First-principles data

| compound | symmetry | functional | volume [Å³ per atom] |
|---|---|---|---|
| NaY2I2Cl | I4/mmm | r²SCAN+rVV10 | 30.8 |
| Ac4B4Br5 | C2/m | r²SCAN+rVV10 | 25.7 |
| AgCrO4 | Cmcm | r2SCAN meta-GGA | 14.0 |
| Hg2IrF8 | C2/m | r2SCAN meta-GGA | 14.1 |
| Ru6Rh6CuNi3 | Fmm2 | r²SCAN+rVV10 | 12.8 |
| ordered KSbTe0.5Se1.5 | P1 | r²SCAN+rVV10 | 34.0 |
| KNa2Cu3P2 | R-3m | Hartree-Fock | 23.4 |
| Zr3AsTe3 | P2_1/m | r2SCAN meta-GGA | 26.4 |